r2SCAN+rVV10 gives ScI2Cl (Immm, #71) a unit cell volume (Z = 2) of 273.5 Å³. MACE-MPA-0 (machine-learned potential) predicts that Al4NiPt3 (P4/mmm, #123) (remark: doubtful: it relaxed to a cell whose proportions differ from the given one's by over 8%) has a conventional cell volume of 111.7 Å³ and a number of atoms in the cell of 8. DFT (r2SCAN) gives Sr3BaH4N4 (Imm2, #44) a unit cell volume (24 atoms) of 380.1 Å³. DFT (PBEsol) gives SnSi2O6 (C222, #21) a cell volume V of 291.1 Å³, a number of formula units Z of 2 and a volume per atom of 16.17 Å³.